Sc4PtAgAu2 (R-3m)
functional: DFT (r2SCAN)
real dielectric function ε_1(633 nm): -4.2
imaginary permittivity ε″ at 633 nm: 7.0

Ba6Y2Ga4O15 (P2/c)
functional: DFT (r2SCAN)
yttrium electric field gradient (V_zz): 5.93 ×10²¹ V/m²
yttrium electric field gradient (EFG) asymmetry parameter: 0.78

Sc2ZnAl3 (R-3m)
functional: MACE-MPA-0 (machine-learned potential)
Hill shear modulus: 66.16 GPa
aggregate Young's modulus Y (VRH): 160.2 GPa
C11: 184.0 GPa
C12: 48.91 GPa
C13: 47.01 GPa
C33: 177.8 GPa

K2FeGeTe4 (I-42m)
functional: r2SCAN+rVV10
Ge 4p orbital occupancy per atom: 2.4
Te 5s orbital occupancy per atom: 1.8
tellurium 5s band centre (filled states only, valence band top at zero): -10.97 eV
Te 5p orbital occupancy per atom: 4.7
tellurium 5p band centre (filled states only, valence band top at zero): -2.39 eV

hafnium ditelluride (P6_3mc), external pressure of 6 GPa
functional: HSE06+D3(BJ)
computed band-gap energy: 0.00 eV

Ta2O5 (Cm), interstitial H
functional: r2SCAN with HSE06 band edges
remark: further charges may be stable
ε(+/−) − E_v: 3.64 eV
E_c − ε(+/−): 1.00 eV

La3Au3Si2 (Cmcm)
functional: DFT (r2SCAN)
average interband dielectric loss factor ε″ over the 800–2500 nm band: 31

La2Pd2O5 (P4_2/m), O monovacancy, crystallographic site 2e, x/a = 0, y/b = 0, z/c = 0.25
functional: hybrid DFT (HSE06)
remark: further charges may be stable
ε(2+/+) − E_v: 2.12 eV
E_c − ε(2+/+): 0.75 eV

BaYb2Sb2 (P-3m1)
functional: r2SCAN+rVV10
intraband plasma frequency: 0.85 eV
Fermi velocity v_F (rms): 1.31 ×10⁵ m/s
interconnect figure of merit ρλ: 171 ×10⁻¹⁶ Ω m²
minimum unscreened plasma frequency: 0.70 eV
maximum plasma energy ħω_p: 0.92 eV
ρλ product along the best axis: 148 ×10⁻¹⁶ Ω m²

anatase-type SnO2 (I41/amd)
functional: r2SCAN with spin–orbit coupling
valence-band spin splitting Δ_v: 0.00 meV
valence-band spin-splitting coefficient α: 0.00 eV Å
SOC-induced conduction-band spin splitting: 0.00 meV
linear spin-splitting coefficient of the conduction band: 0.00 eV Å

LaRhAs (I4_1md)
functional: DFT (r2SCAN)
T_c using a Morel–Anderson pseudopotential μ* of 0.10: 2.8 K
T_c using a Morel–Anderson pseudopotential μ* of 0.16: 1.2 K

ScGaAlN3 (P3m1), ε_biax = -0.75% in the (0001) plane
functional: DFT (PBEsol)
energy relative to the unstrained structure: 2.149 meV/atom
direction-averaged in-plane stress σ_ip (positive for tension): -4.391 GPa